Formula	Space group	Method	Result
ScRhAg2	I4/mmm, no. 139	r²SCAN	density 9.057 g/cm³; mean distance to the nearest neighbour 2.714 Å; lattice constant a 3.838 Å; lattice constant c 9.052 Å; mean distance from the Ag site to its 12 nearest neighbours 2.883 Å
GaTi17O36	Cmmm, no. 65	r²SCAN	density 4.32 g/cm³; energy above competing phases 35 meV/atom
Ni3Ga2Al	P6/mmm, no. 191	r²SCAN	density 6.87 g/cm³; energy above competing phases 65 meV/atom; cohesive energy 4.29 eV/atom; states at Fermi level 0.36 per eV per atom
CaPt2ZnGa	P4/nmm, no. 129	r²SCAN	density 10.22 g/cm³; mean distance to the nearest neighbour 2.623 Å; lattice constant a 4.097 Å; lattice constant c 10.95 Å; mean distance from the Ga site to its 5 nearest neighbours 2.505 Å
Th2Se3	Pnma	r²SCAN	density 8.79 g/cm³; energy above competing phases -12 meV/atom; cohesive energy 5.85 eV/atom; states at Fermi level 0.47 per eV per atom
TiWN2	Pnma, no. 62	r²SCAN	density 10.79 g/cm³; cohesive energy 6.58 eV/atom; states at Fermi level 0.36 per eV per atom
Ag3Fe3Ga2O3F12	R32, no. 155	r²SCAN	density 4.87 g/cm³; cohesive energy 4.16 eV/atom
YFe10Si2	C2/m	r²SCAN	density 6.96 g/cm³; energy above competing phases 43 meV/atom; cohesive energy 4.81 eV/atom; states at Fermi level 0.70 per eV per atom